DFT results

1. In4NPAs2 (space group P-42m): PET-OMat-S (machine-learned potential) volume of the unit cell 199.4 Å³, number of atoms in the cell 8
2. hexagonal GaInS$_{2}$ (space group P$\bar{6}$m2, no. 187): SevenNet-l3i5+D3(BJ) (machine-learned potential) volume of the unit cell 192.6 Å³, number of formula units Z 2, volume per atom 24.07 Å³
3. tetragonal AuNi$_{2}$MgN (space group P4/mmm, no. 123): r2SCAN+rVV10 volume of the unit cell (Z = 1) 59.57 Å³
4. cubic CuMo (space group Pm$\bar{3}$m, no. 221): EAM (force field) volume of the unit cell (2 atoms) 28.36 Å³
5. tetragonal In$_{4}$Mn$_{4}$Nb$_{3}$Ta$_{5}$ (space group I4mm, no. 107): r2SCAN volume of the unit cell (32 atoms) 543.1 Å³
6. monoclinic Pb$_{5}$SrTe$_{6}$ (space group C2/m, no. 12): PBEsol volume of the unit cell 815.8 Å³, number of atoms in the cell 24
7. tetragonal Cu$_{8}$Ru (space group I4/mmm, no. 139): MACE-MPA-0 (machine-learned potential) volume of the unit cell 221.6 Å³, number of formula units Z 2
8. tetragonal Zn$_{3}$PdCu$_{2}$ (space group P4/mmm, no. 123): MACE-MPA-0 (machine-learned potential) volume of the unit cell 81.29 Å³, number of atoms in the cell 6